CeRu2P2 (cerium ruthenium phosphide) (I4/mmm), Se_P defect, 1 in every 10 substituted by r2SCAN+D3(BJ)-ATM => substitution energy E_sub 1.50 eV
LaTeF (P-6m2) by HSE => calculated electronic band gap 1.39 eV
CuNiFe4O8 (copper nickel iron oxide) (C2/m), (100)-oriented surface, terminated by a half-occupied layer of Fe2O2, with O beneath by r2SCAN+U => isotropic part of the surface stress tensor (positive for tension) 0.4 N/m
1T-SnSe2 (P-3m1), at 300 K by r2SCAN+rVV10 => median group velocity vg of the heat carriers in the most thermally resistive direction 1.3 km s⁻¹, median relaxation time τ of the heat carriers in the most thermally resistive direction 79 ps
RbAc2I7 (Cmmm) by r2SCAN+rVV10 => electric field gradient Vzz at Rb 0.95 ×10²¹ V/m², η of the EFG at Rb 0.84, magnitude of the Rb quadrupole coupling constant 3.07 MHz, maximum rubidium nuclear quadrupole resonance (NQR) frequency 1.70 MHz, electric field gradient Vzz at Ac 7.88 ×10²¹ V/m², η of the EFG at Ac 0.71
MgIn2GeO6 (R3) by r²SCAN => net spin moment 0.00 Bohr magnetons per atom
MgSn(SO4)2 (C2/m), p-type transport by r2SCAN + spin-orbit coupling => Seebeck coefficient at 900 K and a carrier concentration of 1e+18 cm⁻³ 775 μV K⁻¹, Seebeck coefficient at 900 K and a carrier concentration of 1e+19 cm⁻³ 577 μV K⁻¹, Seebeck coefficient at 900 K and a carrier concentration of 1e+20 cm⁻³ 378 μV K⁻¹, Seebeck coefficient at 900 K and a carrier concentration of 1e+21 cm⁻³ 182 μV K⁻¹
PbZn3S2Te2 (R3m) by PET-OMat-S (machine-learned potential) (remark: without LO-TO splitting) => highest phonon wavenumber at q = 0 (without LO–TO splitting) 282 cm^-1
Zr3TiN (C2/m) by r²SCAN (remark: the magnetic order is undecided) => largest site-resolved magnetic moment 0.26 μ_B, Js 0.00 T, unsigned degree of spin polarisation at EF 0.00 %, energy of the lowest non-ferromagnetic order relative to the ferromagnetic state -1 meV per magnetic atom
Li2YO6I (R-3) by r²SCAN => CBM effective mass 0.99 m_e
Pd12P5 (palladium phosphide) (I4/m) by r²SCAN => average Pd Bader charge 0.00 e, average P Bader charge 0.01 e
Ta2Zr2In2AlGa (P4mm), 1 + 1 superlattice by PET-OMAD-S (machine-learned potential) => elastic constant C44 90.94 GPa, Hill-averaged Poisson ratio 0.362, polycrystalline longitudinal elastic wave velocity vl 4.251 km s⁻¹, shear sound speed (polycrystalline) 1.978 km s⁻¹, θD^el 250.5 K
Ru-Rh-Ga compound RuRh2Ga3 (P-3m1) by r²SCAN => average Ru Bader charge -0.59 e, average Rh Bader charge -0.68 e, average Ga Bader charge 0.65 e
Sm(IO3)3 (P21/c), magnesium incorporated on the samarium sublattice by r2SCAN with HSE06 band edges (remark: further charges may be stable) => ZPL (e⁻ capture at q = 0) 3.66 eV, lattice reorganization energy λ (e⁻ capture, initial q = 0) 1.34 eV, mean energy of the phonons coupled to electron capture by a center of charge 0 46 meV, lower bound on the Huang–Rhys factor S for electron capture in charge state 0 29.1, classical barrier height Eb for radiationless electron capture at defect charge 0 1.00 eV, peak emission energy Eem for electron capture at charge 0 (if radiative) 2.32 eV
Rb2PbZn2S4 (rubidium lead zinc sulfide) (C2/m) by GGA-PBEsol => shear sound speed (polycrystalline) 1.950 km s⁻¹, θD^el 219.4 K
amorphous In–Si–O (28.6 at.% In, 9.5 at.% Si and 61.9 at.% O) by r2SCAN+rVV10 (remark: a learned potential made the glass) => optical dielectric constant 3.81, ε(0) 13.7
Nb10Ga6C (niobium gallium carbide) (P-31m) by r²SCAN (remark: without LO-TO splitting) => highest phonon wavenumber at q = 0 (without LO–TO splitting) 534 cm^-1
amorphous Hf–Zr–Y–O (17.3 at.% Hf, 10 at.% Zr, 7.3 at.% Y and 65.5 at.% O) by r2SCAN+rVV10 (remark: a learned potential made the glass) => Cahill-Pohl minimum thermal conductivity at 300 K 0.95 W/m-K, high-T Cahill-Watson-Pohl minimum thermal conductivity 1.1 W/m-K, longitudinal elastic wave speed 5.17 km s⁻¹, transverse acoustic velocity 2.69 km s⁻¹
Ru(0001)–tetragonal zirconia-type HfO2(001) interface by r2SCAN+rVV10 (remark: this method failed a lab check: a work of adhesion's change between two substrates) => work of separation 1.56 J/m², work of adhesion (capped at twice the metal surface energy) 1.56 J/m², contact angle 121 degrees
Ta-Mo-Ir compound Ta2MoIr (Fm-3m), Mössbauer hyperfine parameters of 193Ir by r²SCAN => Ir Mössbauer isomer shift with respect to iridium metal 1.11 mm/s, Mössbauer quadrupole splitting of iridium 0.00 mm/s
Pd-Zn compound PdZn3 (I4/mmm) by r²SCAN => K0 132 GPa
Te(10-10)/Ba3Nb2O8(01-15) heterostructure by r2SCAN+rVV10 with HSE06 band edges => barrier height for holes going from Te to Ba3Nb2O8 2.74 eV, barrier height for electrons going from Ba3Nb2O8 to Te -3.04 eV
La4O (lanthanum oxide) (Pm-3m) by HSE => ΔHf -1.13 eV atom⁻¹
Co-Ni-Cu compound CoNi12Cu3 (P4/mmm) by PET-OMat-S (machine-learned potential) => elastic constant C44 122.7 GPa, Hill-averaged Poisson ratio 0.309, polycrystalline longitudinal elastic wave velocity vl 5.809 km s⁻¹, shear sound speed (polycrystalline) 3.052 km s⁻¹, θD^el 458.0 K
Mn5Pd6Ag (Immm) by r²SCAN => max. atomic-sphere spin moment ms 4.18 μ_B
LuBi3O6 (lutetium bismuth oxide) (R-3), F_O defect, 18f lattice site located at 0.02, 0.17, 0.87 by r2SCAN with HSE06 band edges => donor level (+1/0) above Ev 2.77 eV
Ga6AlN7 (gallium aluminum nitride) (I-4m2) by GFN1-xTB (tight binding) => min. optical phonon freq. at Γ (imag. as negative) 66.72 cm^-1
rock-salt CaO (Fm-3m), N on O's site by r2SCAN with HSE06 band edges => number of unpaired spins in charge state +1 2, number of unpaired spins in charge state 0 1, number of unpaired spins in charge state -1 0.00
RbZn(HSeO3)2Br (P2/c) by r²SCAN => CBM effective mass 1.40 m_e
amorphous B46Si31Zr23 oxide by r2SCAN+rVV10 (remark: a learned potential made the glass) => specific mass 2.89 g/cm³
Pd-Cu compound Pd7Cu2 (C2/m) by r²SCAN => net spin moment 0.11 Bohr magnetons per atom
weberite-type Ca2Sb2O7, p-type transport by r2SCAN + spin-orbit coupling => Seebeck coefficient at 300 K and a carrier concentration of 1e+18 cm⁻³ 672 μV K⁻¹, Seebeck coefficient at 300 K and a carrier concentration of 1e+19 cm⁻³ 474 μV K⁻¹, Seebeck coefficient at 300 K and a carrier concentration of 1e+20 cm⁻³ 281 μV K⁻¹, Seebeck coefficient at 300 K and a carrier concentration of 1e+21 cm⁻³ 110 μV K⁻¹